Simulation summary

RaSr2P2 (space group #164) was studied in HSE06 hybrid DFT, where its theoretical band gap equals 2.1 eV. Zn0.5625Cd0.4375S/ZnSe on Zn0.5625Cd0.4375S(001) was studied in HSE06 + spin-orbit coupling, where its electron barrier from the first layer into the second equals 0.346 eV, its hole barrier from the first layer into the second equals -0.683 eV, its theoretical first layer's gap equals 2.67 eV and its theoretical second layer's gap equals 2.33 eV. Ag2TiTe3 (space group #11) was studied in r2SCAN+rVV10, where its field gradient Vzz (Ti) equals 2.34 ×10²¹ V/m², its field gradient's asymmetry (Ti) equals 0.94, its quadrupole coupling size (Ti) equals 14.0 MHz and its highest NQR line (Ti) equals 2.72 MHz. Ra2CmTaO6 (space group #225) was studied in r2SCAN meta-GGA, where its volume equals 16 Å³/atom.